Calculated properties

compound; symmetry; method; unit-cell volume (Z = 2) [Å³]
orthorhombic Zn2MgO3; Imm2; SevenNet-0 (machine-learned potential); 148.6